SrBa4Se4S in Immm by DFT (PBEsol) -> unit-cell volume (20 atoms) 674.1 Å³, volume per atom 33.71 Å³
HfNi₂Pt in Cmcm, no. 63 by DFT (r2SCAN) -> unit-cell volume 221.3 Å³, number of formula units Z 4, volume per atom 13.83 Å³
Cd₃Hg₂Se₅ in R3m, no. 160 by DFT (PBEsol) -> unit-cell volume (hexagonal axes) 856.6 Å³, number of formula units Z 3, volume per atom 28.55 Å³
Ir₃O₈Rh in Cmmm, no. 65 by DFT (PBEsol) -> unit-cell volume (24 atoms) 252.6 Å³, volume per atom 10.52 Å³
Cd₃SSe₂ in C2/m, no. 12 by DFT (r2SCAN) -> unit-cell volume (Z = 4) 531.0 Å³
B2 AlRh in Pm3̄m, no. 221 by BLYP -> unit-cell volume (2 atoms) 28.39 Å³
Cl₆K₂RbSc in R3̄, no. 148 by r²SCAN+D3(BJ) -> unit-cell volume (hexagonal axes) 937.8 Å³, number of atoms in the cell 30
AgAu₂Se₄V in P4̄2m, no. 111 by AM05+U -> unit-cell volume (8 atoms) 218.4 Å³
InPbTe₂ in P4/mmm, no. 123 by MACE-MPA-0 (machine-learned potential) -> unit-cell volume 134.1 Å³, number of atoms in the cell 4
GeSbScTe₄ in R3m, no. 160 by DFT (LDA) -> unit-cell volume (hexagonal axes) 600.0 Å³, number of formula units Z 3
Ca5Al2As6 in Pbam by r²SCAN+rVV10 -> unit-cell volume 614.4 Å³, number of atoms in the cell 26
Cu₂Ge₂Tb in I4/mmm, no. 139 by DFT (r2SCAN) -> unit-cell volume 166.8 Å³, number of formula units Z 2
Ba2AgAuPb6 in Amm2 by DFT (r2SCAN) -> unit-cell volume (20 atoms) 638.4 Å³, volume per atom 31.92 Å³
Au₃Ge in Pmm2, no. 25 by DFT (r2SCAN) -> unit-cell volume 70.96 Å³, number of atoms in the cell 4, volume per atom 17.74 Å³
CoGePtSi in P2₁, no. 4 by DFT (PBE) -> unit-cell volume 111.0 Å³, number of atoms in the cell 8
HfN in F4̄3m, no. 216 by LAK -> unit-cell volume (Z = 4) 119.0 Å³, volume per atom 14.87 Å³
Cl₃Cr in P3₂12, no. 153 by r²SCAN+rVV10 (remark: doubtful: the cell's symmetry or starting geometry may have kept it from a lower structure) -> unit-cell volume (24 atoms) 575.4 Å³, volume per atom 23.98 Å³
HfNiIr6 in P4/mmm by DFT (r2SCAN) -> unit-cell volume 115.6 Å³, number of formula units Z 1
BiBrZn in Cmcm, no. 63 by rVV10 -> unit-cell volume 388.0 Å³, number of formula units Z 4
Al₄As₃InP₂ in Imm2, no. 44 by PET-MAD-S 1.6 (machine-learned potential) -> unit-cell volume 457.3 Å³, number of formula units Z 2
PbPd₅Sb in P4/mmm, no. 123 by DFT (r2SCAN) -> unit-cell volume 125.0 Å³, number of formula units Z 1, volume per atom 17.86 Å³
AgInSTe in I2₁2₁2₁, no. 24 by PET-MAD-S 1.6 (machine-learned potential) -> unit-cell volume (16 atoms) 460.9 Å³, volume per atom 28.81 Å³
bct Sn in I4/mmm, no. 139 by DFT (PBEsol) -> unit-cell volume (2 atoms) 52.48 Å³
BiH₆Li in R3̄, no. 148 by DFT (PBEsol) -> unit-cell volume (hexagonal axes, Z = 3) 234.8 Å³